## monoclinic AlNbO₄ [C2/m, #12]
r2SCAN+rVV10 results
unit cell volume: 280.6 Å³
number of atoms in the cell: 24
volume per atom: 11.69 Å³

## PbPS₃ [P2₁/c, #14]
GGA-PBEsol results
cell volume V: 454.8 Å³
number of atoms in the cell: 20
volume per atom: 22.74 Å³

## NaAg₄Br₅ [C2/m, #12]
PET-MAD-S 1.6 (machine-learned potential) results
volume of the unit cell (20 atoms): 493.0 Å³
volume per atom: 24.65 Å³

## NiAs-type MgSe [P63/mmc]
WC results
cell volume (Z = 2): 81.61 Å³
volume per atom: 20.40 Å³

## Cd₆SSe₂Te₃ [Cm, #8]
PET-OMAD-S (machine-learned potential) results
unit cell volume: 730.9 Å³
number of formula units Z: 2

## MgPd₃Cu₂ [P-3m1, #164]
PET-OMat-S (machine-learned potential) results
unit-cell volume (6 atoms): 85.53 Å³

## CrV₂MoN₅ [P6₃mc, #186]
r²SCAN results
cell volume: 157.5 Å³
number of atoms in the cell: 18
volume per atom: 8.750 Å³

## Pt₆Cu₅As [Immm, #71]
GGA-PBEsol results
volume of the conventional unit cell: 324.9 Å³
number of atoms in the cell: 24

## B1 PbSe
LDA results
volume of the conventional unit cell: 216.4 Å³
number of atoms in the cell: 8

## MgGeP₂ [I-42d, #122]
MACE-MPA-0 (machine-learned potential) results
volume of the conventional unit cell: 357.1 Å³
number of atoms in the cell: 16

## CdGeN₂ [P3m1, #156]
PET-MAD-S 1.6 (machine-learned potential) results
volume of the conventional unit cell (4 atoms): 54.22 Å³

## Nd₂Sb₃Te [P4mm, #99]
r2SCAN+rVV10 results
unit-cell volume: 176.5 Å³
number of formula units Z: 1
volume per atom: 29.41 Å³

## Ti2TaMoC3 [P-1]
PET-MAD-S 1.6 (machine-learned potential) results
volume of the conventional unit cell (Z = 2): 165.3 Å³
volume per atom: 11.81 Å³

## KEuO2 [R-3m]
GGA-PBEsol results
unit cell volume (hexagonal axes, Z = 3): 198.3 Å³

## CaPd₇ [Fm-3m, #225]
GFN1-xTB (tight binding) results
unit cell volume: 495.3 Å³
number of formula units Z: 4

## WPO5 [P4/nmm]
MACE-MPA-0 (machine-learned potential) results
conventional cell volume (14 atoms): 169.7 Å³
volume per atom: 12.12 Å³

## MnNi₆Al [Fm-3m, #225]
r²SCAN results
unit cell volume: 353.9 Å³
number of formula units Z: 4

## O3-LiCoO₂
SCAN+rVV10 results
unit cell volume (hexagonal axes): 94.44 Å³
number of atoms in the cell: 12
volume per atom: 7.870 Å³

## Ba₂RuRhGe₂ [P-4m2, #115]
revTPSS results
conventional cell volume (Z = 1): 148.6 Å³

## C₄H₉NO₂S [P-1, #2]
r2SCAN+D3(BJ) results
remark: doubtful: the cell isn't fully relaxed
unit cell volume: 288.3 Å³
number of atoms in the cell: 34
volume per atom: 8.481 Å³

## Gd₂Au₆Tl₃ [R-3c, #167]
PBE+U results
unit cell volume (hexagonal axes, Z = 6): 1573 Å³

## SrSiAs₂ [I-42d, #122]
HSE results
unit cell volume (Z = 4): 406.3 Å³
volume per atom: 25.39 Å³

## InAl₄N₅ [I-4, #82]
PET-OMAD-S (machine-learned potential) results
cell volume: 226.8 Å³
number of formula units Z: 2

## HfNi₄Au [F-43m, #216]
OFR2 results
cell volume V (Z = 4): 303.4 Å³